Task: estimate the r²SCAN result for BaGeF6 in R-3m.
Answer: electron density of states mass 0.59 m_e, effective density of conduction states at 300 K 1.1e+19 per cm³, distance to the next conduction band 1.62 eV, hole mass 4.8 m_e, hole density of states mass 8.2 m_e and effective density of valence states at 300 K 5.9e+20 per cm³

Task: estimate the r²SCAN result for hexagonal intermetallic Nb₂Fe₃Zn in #194.
Answer: reflectance (450 nm) 58 %, reflectance (550 nm) 57 %, reflectance (633 nm) 61 % and reflectance (650 nm) 61 %

Q: What does r2SCAN with HSE06 band edges give for oxygen-site chlorine in orthorhombic lanthanum indate (4c site at fractional coordinates (0.46, 0.25, 0.61), growth optimized for forming this defect)?
A: The formation energy with Fermi level at valence band top (charge +1) is -0.37 eV, the formation energy with Fermi level at valence band top (charge 0) is 3.93 eV and the formation energy with Fermi level at valence band top (charge -1) is 8.68 eV.

Q: What does r²SCAN give for monoclinic Ti₂WGe₂Si₄ in #12?
A: The density is 6.842 g/cm³, the mean distance to the nearest neighbour is 2.633 Å, the lattice constant a is 12.76 Å, the lattice constant b is 3.240 Å, the lattice constant c is 8.136 Å and the β of the conventional cell is 129.2 °.

Q: What does r²SCAN give for VNb3C2N2 in P3m1?
A: The formation energy is -0.77 eV/atom.

Task: estimate the r²SCAN result for TiGe3O8 in P2/m (remark: without LO-TO splitting).
Answer: highest zone-center phonon 844 cm-1

Q: What does r²SCAN give for rhombohedral Na₃Sc₂B₃O₉ in #167?
A: The quadrupole coupling size (Sc) is 6.52 MHz, the highest NQR line (Sc) is 1.40 MHz, the field gradient Vzz (B) is 2.64 ×10²¹ V/m², the field gradient's asymmetry (B) is 0.07, the quadrupole coupling size (B) is 2.59 MHz and the highest NQR line (B) is 1.29 MHz.

Q: What does r²SCAN give for trigonal BiLa₂H₂I in #164?
A: The theoretical band gap is 1.28 eV.

Task: estimate the r²SCAN result for a (111) slab of B2 RhTi in #221 (outermost layer half a layer of Ti, subsurface Rh).
Answer: work function 3.61 eV

Q: What does r²SCAN give for rhombohedral Pr₃SiN₃Se₂ in #148?
A: The electrons per atom (filled shells, Pr 5d) is 1.6, the band centre from the valence band top (filled shells, Pr 5d) is -2.03 eV, the electrons per atom (filled shells, Si 3p) is 1.0, the band centre from the valence band top (filled shells, Si 3p) is -3.70 eV, the electrons per atom (filled shells, N 2p) is 4.3 and the band centre from the valence band top (filled shells, N 2p) is -1.83 eV.

Task: estimate the HSE06 result for monoclinic Y₆C₂TeS₃ in #12.
Answer: theoretical band gap 0.00 eV

Q: What does HSE06 give for Mg2Si2(BF4)3F9 in P3?
A: The theoretical least direct gap is 9.32 eV.

Task: estimate the r2SCAN+rVV10 with HSE06 band edges result for 1L-ZrSe₂/1L-MoSe₂.
Answer: electron barrier from the lower sheet into the upper -1.05 eV

Q: What does r2SCAN + spin-orbit coupling give for tetragonal silver palladium gold fluoride AgPdAuF₆ in #102 (remark: The undoped crystal's own electrons and holes change the coefficient by 10 μV/K or more up to 10¹⁸ per cm³ at 300 K, up to 10²⁰ at 600 K and up to 10²¹ at 900 K, and the second set's often at heavier doping and lower temperature too. Those values, of which some even have their sign reversed, hang on the gap, and on giving electrons and holes the same relaxation time. r2SCAN usually makes a gap too narrow. HSE06 gives these bands a gap of 1.04 eV; The holes are so heavy that they may hop rather than move in bands, which the calculation assumes)?
A: The undoped conductivity over relaxation time (300 K) is 0.00082 ×10¹⁸ per Ω m s, the undoped conductivity over relaxation time (600 K) is 0.18 ×10¹⁸ per Ω m s and the undoped conductivity over relaxation time (900 K) is 1.2 ×10¹⁸ per Ω m s.

Q: What does PBEsol+SOC give for tetragonal yttrium neptunium antimonide YNpSb₂ in #123?
A: The density of states within about 0.4 eV of the Fermi level is 1.525 states/eV per atom, the largest spin moment on one atom is 3.335 μB, the largest orbital moment on one atom, in size is 4.077 μB and the energy of mixing from NpSb and YSb in the Fm-3m structure is 2.486 meV/atom.

Task: estimate the r2SCAN+rVV10 result for a film of Pd₂B(110) on monoclinic ZrO₂(11-1).
Answer: shortest distance across 2.16 Å and interface dipole 0.29 eV

Task: estimate the r²SCAN result for orthorhombic titanium nickel boride TiNi₂B₄ in #71.
Answer: unscreened plasma energy of free electrons 3.24 eV, least unscreened plasma energy over polarisations 2.76 eV, lowest plasmon 22.55 eV, plasmonic quality −ε1/ε2 at 633 nm 0.15, sunlight absorbed by an opaque piece 45 % and daylight through a 10 nm film 24 %

Task: estimate the r²SCAN result for monoclinic intermetallic Ni₇Rh₃ in #12.
Answer: log moment slope with log volume 0.92 and hydrostatic bulk modulus 223 GPa

Q: What does r²SCAN give for a sheet of WNI?
A: The density of states within about 0.2 eV of the Fermi level is 0.487 states/eV per atom.

Task: estimate the r2SCAN+rVV10 result for a film of Si₂CN₄(100) on cubic CdSe(110).
Answer: work of separation 0.612 J/m², shortest distance across 2.23 Å and interface dipole 0.212 eV

Task: estimate the PBEsol0 result for NaGdSe2 in R-3m (-1.6% biaxial strain in the (0001) plane).
Answer: lowest optical phonon at the zone centre (negative if imaginary) 113.5 cm⁻¹

Task: estimate the r²SCAN result for orthorhombic intermetallic Sc₂RhCoGa₄ in #38.
Answer: volume 15.9 Å³/atom

Q: What does MACE-MPA-0 (machine-learned potential) give for hexagonal intermetallic Ni₂GaZn in #194?
A: The lowest optical phonon at the zone centre (negative if imaginary) is 67.28 cm⁻¹.

Task: estimate the r2SCAN shifted to the HSE06 gap + spin-orbit coupling result for orthorhombic lead zirconium fluoride Pb₃ZrF₁₀ in #63.
Answer: onset of direct absorption at 1 per μm 5.83 eV, theoretical onset above band gap 0.09 eV, onset of direct absorption at 10 per μm 6.00 eV, direct absorption at 589 nm 0.00 per μm and efficiency of an ideal solar cell 0.5 μm thick by direct absorption 0.0 %